DFT results

Q: What does r2SCAN+rVV10 give for YLuCl6 (P21/c)?
A: The cell volume V (16 atoms) is 442.6 Å³.

Q: What does PBE give for Ru3TaTi2 (P4/mmm)?
A: The cell volume V is 90.25 Å³ and the number of formula units Z is 1.

Q: What does PET-OMat-S (machine-learned potential) give for zinc-blende CdSe (F-43m)?
A: The cell volume V (Z = 4) is 239.2 Å³ and the volume per atom is 29.90 Å³.

Q: What does r²SCAN give for Zr3B4 (Immm)?
A: The cell volume V (Z = 2) is 169.8 Å³.

Q: What does vdW-DF-cx give for Sn2Ir2Zn (P-3m1)?
A: The cell volume V is 90.22 Å³ and the number of formula units Z is 1.

Task: estimate the r2SCAN+U result for Ni2PbF6 (Fm-3m).
Answer: cell volume V 493.2 Å³ and number of atoms in the cell 36

Q: What does HSE06 give for AlGa3Sb2PN (Pm)?
A: The cell volume V is 166.9 Å³, the number of atoms in the cell is 8 and the volume per atom is 20.86 Å³.

Q: What does rev-vdW-DF2 give for S (C2/c)?
A: The cell volume V is 193.0 Å³ and the number of atoms in the cell is 8.